Simulation summary

Calculations on C10H6CuN4O4 (P21/c) with r²SCAN+rVV10 yield an E_VBM − E_VBM(opposite spin) of 0.67 eV and a fully spin-polarised energy range at the bottom of the conduction band of 0.34 eV.
With r²SCAN+rVV10, we obtain for C30H32N2O8 (P-1) a minimum hydrogen–nitrogen bond distance d_min of 1.03 Å, a minimum carbon–hydrogen bond distance d_min of 1.08 Å, a minimum carbon–oxygen bond distance d_min of 1.23 Å, a minimum carbon–nitrogen bond distance d_min of 1.35 Å and a nearest-neighbour spacing d(C–C) of 1.38 Å.
Calculations on hole transport in BaZnZr2N4 (Cmcm) with HSE06 + spin-orbit coupling yield a maximum S²σ/τ at 300 K of 12 ×10¹⁰ W/(m K² s), a maximum S²σ/τ at 600 K of 25 ×10¹⁰ W/(m K² s) and a maximum S²σ/τ at 900 K of 35 ×10¹⁰ W/(m K² s).
Calculations on BaLaPd2Sb2 (P-3m1) with r²SCAN+rVV10 yield an average QTAIM charge of Ba of 1.32 e, an average QTAIM charge of La of 1.65 e, an average QTAIM charge of Pd of -0.78 e and an average QTAIM charge of Sb of -0.70 e.
Calculations on Ca4Al6O12Te (I-43m) with r²SCANh (remark: without LO-TO splitting) yield an ω_max(Γ) of 924 1/cm.
Calculations on amorphous SiO2/largely crystalline HfO2 with a mixed oxide layer of 50% Lu and 50% Nd with r²SCAN (remark: a learned potential made the glass) yield a ΔVT of -0.295 V, an extra thickness of 2.562 Å and an energy relative to the crystalline oxide, normalised per cation of -0.169 eV.
Calculations on Ba2UO2(PO4)2 (P-1) with r²SCAN yield a hole mass mh at 18 degrees from [110] of 6.9 mₑ, a hole mass mh at 15 degrees from [1−1−1] of 18 mₑ and a hole mass mh at 5 degrees from [101] of 47 mₑ.
Calculations on Sc_Hf–Sc_Hf in polar orthorhombic HfO2 (Pca21) with HSE06 yield a pair binding energy (positive = bound) for EF = Ev + Eg/2 of -0.17 eV, a pair binding energy (positive = bound) for n-type limit, EF = Ec of -0.17 eV and a pair binding energy (positive = bound) for neutral defects of 1.05 eV.